DFT results

## Y2Sc4In3C3 in C2/c
r2SCAN results
resistivity times mean free path along worst axis: 104 ×10⁻¹⁶ Ω m²

## ZrVS4 in C2/m
r²SCAN+rVV10 results
states at the Fermi level per eV per atom of its element (Zr 4d): 0.091
states at the Fermi level per eV per atom of its element (V 3d): 0.93
states at the Fermi level per eV per atom of its element (S 3p): 0.16

## BaGa2Te4 in P4/nbm, at 300 K
r²SCAN+rVV10 results
lattice thermal conductivity: 1.9 W/(m K)
isotopically pure lattice thermal conductivity: 1.9 W/(m K)
lattice thermal conductivity in 100 nm grains: 1.3 W/(m K)
lattice thermal diffusivity: 1.6 mm²/s
isochoric heat capacity: 1.16 MJ/(m³ K)
heat capacity weighted anharmonic linewidth percent of frequency: 1.3

## Cs2KRbAu2P2 in Pm
HSE06 results
shortest distance from P to its first shell of neighbours: 2.402 Å
longest distance from P to its first shell of neighbours: 2.403 Å

## Ba2Sr(AsO4)2 in R-3m, holes
HSE06 + SOC results
Seebeck coefficient at 300 K (doping 1e+18 per cm³): 708 μV/K
Seebeck coefficient at 300 K (doping 1e+19 per cm³): 510 μV/K
Seebeck coefficient at 300 K (doping 1e+20 per cm³): 315 μV/K
Seebeck coefficient at 300 K (doping 1e+21 per cm³): 138 μV/K

## Sr2MnFe3As4 in P42/mcm
r2SCAN results
largest atomic moment: 3.72 μB
magnetisation: 0.00 T
size of the spin polarisation at Fermi level: 0.00 %
lead of parallel spins over the best other order: -204.5 meV per magnetic atom

## Be2MnI8 in C2/m
HSE06 results
calculated gap of one spin: 3.25 eV

## PdAuF5 in C2/c
r²SCAN shifted to the HSE06 gap results
refractive index at long wavelengths: 2.62
electronic permittivity: 6.86
refractive index at 589 nm: 4.38
birefringence at long wavelengths: 0.733
birefringence at 589 nm: 3.673
onset of direct absorption at 1 per μm: 1.72 eV

## hexagonal WSe2(0001)/monoclinic Y2SiO5(20-1)
r²SCAN+rVV10 results
work of separation: 0.37 J/m²
shortest distance across: 2.74 Å
interface dipole: -0.18 eV

## V5S3Se in I4/m, random alloy
r2SCAN results
formation energy: -1.0 eV per atom

## Sr2ZnO3 in C2/c
r2SCAN results
mean on site force constant (Sr): 119 N/m
mean on site force constant (Zn): 200 N/m
mean on site force constant (O): 135 N/m

## Tl2SnO3 in Pnma
HSE06 + SOC results
undoped conductivity over relaxation time (900 K): 0.00033 ×10¹⁸ per Ω m s

## CaCu2O3 in Pmmn, uniaxial strain ε = +3% along [100]
LAK results
density of states within about 0.4 eV of the Fermi level: 0.286 states/eV per atom

## CdZn4Se3Te2 in R3m
r2SCAN results
volume: 26 Å³ per atom

## Rb2WOCl5 in I4mm
r²SCAN+U+rVV10 shifted to the HSE06 gap results
refractive index at long wavelengths: 1.86
electronic permittivity: 3.47
refractive index at 589 nm: 1.93
birefringence at long wavelengths: 0.030
birefringence at 589 nm: 0.031
Abbe number: 17

## alpha-BeCl2 in Ibam, Ga on Be's site, in the growth that favours it most
r²SCAN+rVV10 with HSE06 band edges results
formation energy with Fermi level at valence band top (charge +1): -2.01 eV
formation energy with Fermi level at valence band top (charge 0): 1.68 eV
formation energy with Fermi level at valence band top (charge -1): 5.90 eV
formation energy with Fermi level at valence band top (charge -2): 13.82 eV